DFT results

Q: What does DFT (r2SCAN) give for the trigonal V6C2N (0001) surface [P-31m] (terminated by a half layer of N, with 3 V beneath)?
A: The electron work function is 4.84 eV.

Q: What does DFT (r2SCAN) give for the hexagonal Nb3S4 (21-30) surface [P63/m] (Nb-terminated, with a half layer of S, 2 S, Nb, Nb, S and Nb beneath)?
A: The electron work function is 3.68 eV.

Task: estimate the DFT (r2SCAN) result for the (331) surface of Fe3Al [Fm-3m].
Answer: electron work function 4.33 eV

Q: What does DFT (r2SCAN) give for the orthorhombic Ta3Re2B2 (170) surface [Cmmm]?
A: The electron work function is 4.74 eV.

Q: What does DFT (r2SCAN) give for the cubic Laves phase LaIr2 (111) surface (La-terminated, with 3 Ir beneath)?
A: The electron work function is 1.88 eV.

Task: estimate the DFT (r2SCAN) result for the orthorhombic BiZr4Te3 (001) surface [Pmmn].
Answer: electron work function 3.85 eV

Q: What does DFT (r2SCAN) give for the monoclinic Er3FeSi3 (010) surface [C2/m] (Er3FeSi3-terminated, with Er3FeSi3 beneath)?
A: The electron work function is 3.77 eV.

Task: estimate the hybrid DFT (HSE06) result for the orthorhombic Pt2Cu5Ge (100) surface [Pbam] (10.5 Å thick film).
Answer: electron work function 4.64 eV